Formula	Symmetry	System	Functional	Result
Pd3Be	Cmcm	(010)-oriented surface, top layer Pd, then 2 Pd	r²SCAN	outer atoms move out from slab middle (Pd) -0.16 Å
Ca3Zn5S7Se	P3m1	-	r²SCAN	formation energy -1.3 eV/atom